DFT results

magnesium telluride in P6422, No. 181, (10-10) face, 6.5 Å thin film by DFT (r2SCAN) -> surface energy 0.4 J/m²
alpha-pentatantalum trisilicide in I4/mcm, No. 140, (1 0 1) face by DFT (r2SCAN) -> surface energy 2.3 J/m²